DFT results

At the r2SCAN meta-GGA level, Er2 O14 S2 Te2 Zn1 in P-1 shows a mean Bader charge (Er) of 2.32 e, a mean Bader charge (Zn) of 1.41 e, a mean Bader charge (Te) of 2.41 e, a mean Bader charge (S) of 4.10 e and a mean Bader charge (O) of -1.36 e.

At the r2SCAN meta-GGA level, cubic GeSe shows a mean Bader charge (Ge) of 0.72 e and a mean Bader charge (Se) of -0.72 e.

At the r2SCAN meta-GGA level, Ir1 Pd1 Rh2 in R-3m shows a mean Bader charge (Rh) of 0.05 e, a mean Bader charge (Ir) of -0.03 e and a mean Bader charge (Pd) of -0.07 e.

According to r2SCAN meta-GGA, As1 B1 Cr1 O1 in Pmc2₁ has a mean Bader charge (Cr) of 0.72 e, a mean Bader charge (B) of 1.33 e, a mean Bader charge (As) of -0.46 e and a mean Bader charge (O) of -1.60 e.

At the r2SCAN meta-GGA level, Cu1 P1 Si1 Zr1 in P4/nmm shows a mean Bader charge (Zr) of 1.64 e, a mean Bader charge (Cu) of 0.17 e, a mean Bader charge (Si) of -0.60 e and a mean Bader charge (P) of -1.20 e.

At the r2SCAN meta-GGA level, RuIr2Te6 in C2/m shows a mean Bader charge (Ru) of -0.06 e, a mean Bader charge (Ir) of -0.39 e and a mean Bader charge (Te) of 0.14 e.

According to r²SCAN+rVV10, Al2 Cl8 In1 K1 in R-3 has a mean Bader charge (K) of 0.90 e, a mean Bader charge (In) of 0.86 e, a mean Bader charge (Al) of 2.46 e and a mean Bader charge (Cl) of -0.83 e.

According to r²SCAN+U, Fe1 Li2 O3 in C2 has a mean Bader charge (Li) of 0.90 e, a mean Bader charge (Fe) of 1.94 e and a mean Bader charge (O) of -1.25 e.

According to r2SCAN meta-GGA, Co1 H4 Rb1 in C2/m has a mean Bader charge (Rb) of 0.82 e, a mean Bader charge (Co) of 0.51 e and a mean Bader charge (H) of -0.33 e.

According to r²SCAN+rVV10, KLaS2 in R-3m has a mean Bader charge (K) of 0.81 e, a mean Bader charge (La) of 1.92 e and a mean Bader charge (S) of -1.36 e.

According to r²SCAN+rVV10, Cl6 Li1 Pa1 in C2/m has a mean Bader charge (Li) of 0.92 e, a mean Bader charge (Pa) of 2.67 e and a mean Bader charge (Cl) of -0.60 e.

At the r²SCAN+U level, Bi1 F6 Fe1 in R-3 shows a mean Bader charge (Bi) of 2.32 e, a mean Bader charge (Fe) of 2.16 e and a mean Bader charge (F) of -0.75 e.

According to r²SCAN+rVV10, RbHPo in Amm2 has a mean Bader charge (Rb) of 0.78 e, a mean Bader charge (H) of -0.03 e and a mean Bader charge (Po) of -0.74 e.

At the r2SCAN meta-GGA level, Bi2 O7 Te2 in C2/m shows a mean Bader charge (Bi) of 1.96 e, a mean Bader charge (Te) of 2.40 e and a mean Bader charge (O) of -1.25 e.

According to r2SCAN meta-GGA, Rb3Pt2O6 in R-3 has a mean Bader charge (Rb) of 0.87 e, a mean Bader charge (Pt) of 1.60 e and a mean Bader charge (O) of -0.97 e.

According to r2SCAN meta-GGA, C1 In1 Nb1 Ti1 in P-6m2 has a mean Bader charge (Ti) of 1.49 e, a mean Bader charge (Nb) of 1.16 e, a mean Bader charge (In) of -0.67 e and a mean Bader charge (C) of -1.99 e.